Formula, Symmetry, System, Theory, Remark, Result
C₂Ti₂Zr, R3̄m, -, DFT-r2SCAN, -, wavelength of the reflectance dip 440 nm; dip reflectance 41 %
Si₂Sr, P3̄m1, -, DFT-r2SCAN, -, second-order elastic constant C11 138 GPa; second-order elastic constant C12 46.6 GPa; second-order elastic constant C13 30.4 GPa; second-order elastic constant C33 78.2 GPa; second-order elastic constant C44 47.3 GPa; second-order elastic constant C14 -22.7 GPa
Cd₂HgMgSe₄, I4̄2m, -, r²SCAN+rVV10, -, hydrogenic donor ionization energy ED 13.6 meV; effective donor Bohr radius aD 47.8 angstrom; static relative permittivity εr screening a point charge 11.1
NaCl-type BaS, -, vacancy on the barium sublattice (V_Ba), r²SCAN+rVV10 with HSE06 band edges, further charges may be stable, emission bandwidth at 300 K for electron capture by a center of charge +2 0.63 eV
ordered Mg₀.₈Zn₀.₂Se, R3m, "under uniaxial strain of +3% in the [11̄00] direction, other dimensions fixed", MS-PBEl, -, calculated Eg (direct) 2.228 eV
BrClH₂O₂Pb₂, Cm, -, DFT-r2SCAN, -, convex hull distance ΔE_hull 5 meV atom⁻¹; cohesive energy 3.56 eV/atom; D_calc 6.28 g/cm^3; formation energy per atom including spin-orbit coupling -1.151 eV/atom
HfZn₆Zr₂, P6/mmm, -, DFT-r2SCAN, -, CIELAB lightness L* 74; CIE a* 1; CIE b* 4; CIELAB chroma 4
AsBa₆P₂S, P2₁/c, -, r²SCAN+rVV10, -, volume 38 Å3/atom
Ni3Fe3O8, Imma, -, r²SCAN+U, -, volume 10 Å3/atom
AsLa₈S₃Se₄, R3̄m, -, r²SCAN+rVV10, -, second-order elastic constant C11 131 GPa; second-order elastic constant C12 42.3 GPa; second-order elastic constant C13 61.7 GPa; second-order elastic constant C33 110 GPa; second-order elastic constant C44 63.9 GPa; second-order elastic constant C14 -28.3 GPa
CuTa₂, P2₁/m, -, DFT-PBEsol, -, minimum optical phonon frequency ω_min at the Γ point (imaginary modes negative) 66.99 cm-1
ReMo3Se8, P-6m2, -, rVV10, -, minimum optical phonon frequency ω_min at the Γ point (imaginary modes negative) 16.15 cm-1
Ti3Ni2IrAl3, P-62m, -, DFT-r2SCAN, -, electric field gradient Vzz at Ti -1.39 ×10²¹ V/m²; electric field gradient asymmetry η at the titanium nucleus 0.55; absolute value of the nuclear quadrupole coupling constant of titanium 8.33 MHz; max. NQR freq. (Ti) 1.73 MHz; electric field gradient Vzz at Ni 3.99 ×10²¹ V/m²; electric field gradient asymmetry η at the nickel nucleus 0.00
Br₆Cs₂Cu₂Rb, P1̄, -, r²SCAN+U+rVV10, -, convex hull distance ΔE_hull 48 meV atom⁻¹; D_calc 4.02 g/cm^3
Ag₅Al₅Ca₂, Amm2, -, DFT-r2SCAN, -, volume-normalized absorption cross section of a small nanosphere in water (400–700 nm) 14 μm²/μm³; volume-normalized absorption cross section of a small nanosphere in water (700–1350 nm) 5.0 μm²/μm³
B₄Fe₂Mn, Immm, -, DFT-r2SCAN, -, formation energy per atom -0.3 eV/atom
Cs₂F₆K₃Rb, C2/m, -, DFT-r2SCAN, -, band gap Eg neglecting spin-orbit coupling (r2SCAN) 6.48 eV
In₃TiZr₂, Cmmm, -, DFT-r2SCAN, -, ωp 3.39 eV; rms electron group velocity at EF 4.14 ×10⁵ m/s; ρλ 19.3 ×10⁻¹⁶ Ω m²; minimum plasma energy ħω_p 2.57 eV; largest principal plasma frequency 4.06 eV; product of bulk resistivity and mean free path (ρ0λ) along the optimal axis 13.4 ×10⁻¹⁶ Ω m²
CHf₄N₂, I4/mmm, -, rev-vdW-DF2, -, electronic density of states near the Fermi level (within about 0.2 eV) 0.456 states/eV per atom
2D heterostructure MoS₂/ZrNCl, -, -, r²SCAN+rVV10 with HSE06 band edges, -, CBM of the top layer relative to the bottom layer 0.349 eV
P-3m1 MgO2H2(0001) on R-3m Sb2Te2Se(0001), -, -, r²SCAN+rVV10 with HSE06 band edges, -, VBM of the film relative to the substrate -1.03 eV; CBM of the film relative to the substrate 5.31 eV
Y2(CN2)3, R-3c, -, DFT-r2SCAN, -, Wulff-averaged surface energy 0.56 J/m^2; proportion of the equilibrium particle surface occupied by the dominant facet type 93 %; flatness of the minimum-surface-energy crystal shape 1; elongation of the Wulff shape 1.72; sphericity (Wulff construction) 0.79; energy of formation of a 5 nm nanocrystal -0.842 eV/atom
BaCs₃O₈P₂, C2/m, -, DFT-HSE06, -, calculated VBM–CBM gap 0.4 eV
AlGeP, P3m1, "silicon incorporated on the phosphorus sublattice (Si_P), 1c (2/3, 1/3, 0.41), at the chemical potentials most favorable to the defect", r²SCAN with HSE06 band edges, -, defect formation energy with EF halfway between the VBM and CBM 0.26 eV